We ran r²SCAN on RbAs (space group P2<sub>1</sub>2<sub>1</sub>2<sub>1</sub>) and found that its volume of the unit cell is 559.4 Å³ and its number of formula units Z is 8.